First-principles data

## ZnIn2S2Te2 (space group P1)
r2SCAN results
static dielectric constant κ: 10.7